Simulation summary

When B$_2$CS in No. 122 is calculated with AM05 (remark: doubtful: it includes the strain energy of another functional's geometry), the enthalpy of formation is -0.19 eV atom⁻¹.
We ran GGA-PBEsol on Rb$_3$CuI$_2$ in No. 71 ((001) plane strained biaxially by +1.5%) and found that its energy difference ΔE with respect to the unstrained lattice is 1.020 meV/atom and its ⟨σ$_∥$⟩ (tension positive) is 0.243 GPa.
We ran HSE06 + SOC on MgTiN$_2$ in No. 62 and found that its ratio of electrical conductivity to relaxation time at 900 K without doping is 0.00021 ×10¹⁸ per Ω m s.
When KY$_2$CuO$_4$ in No. 164 is calculated with r²SCAN, the phonon frequency with the largest IR intensity is 281 cm⁻¹, the IR intensity of the strongest mode is 3144 km/mol per formula unit, the summed intensity of all IR-active modes per unit volume is 38.43 km/mol per Å³, the strength of the most intense infrared absorption line normalised to the summed strength of all lines is 65 % and the maximum zone-center phonon frequency without the nonanalytic correction is 699 cm⁻¹.
We ran r²SCAN on LaIr2Zn2 in P4/mmm and found that its enthalpy of formation is -0.57 eV atom⁻¹.
When HfTeH$_2$ in No. 166 is calculated with HSE06+D3(BJ), the atomic volume is 13.6 Å³/atom.
When P63/mmc Re(0001) on Pnna BiNbO4(010) is calculated with r2SCAN+rVV10 (remark: this method failed a lab check: work of separation), the work of separation per unit area is 0.876 J m⁻².
We ran r²SCAN on ZrNbNiSi$_2$ in No. 12 and found that its Zr 4d projected DOS at the Fermi level (states/eV per Zr atom) is 0.66, its Nb 4d projected DOS at the Fermi level (states/eV per Nb atom) is 0.86, its Ni 3d projected DOS at the Fermi level (states/eV per Ni atom) is 0.51 and its Si 3p projected DOS at the Fermi level (states/eV per Si atom) is 0.12.